Crystal; Symmetry; Functional; Magnetic moment [μB per formula unit]
V2S3Se; Pm; hybrid DFT (HSE06); 2.04
AlCo₂Lu₂Si₃; Cm, no. 8; DFT (LDA); 0.00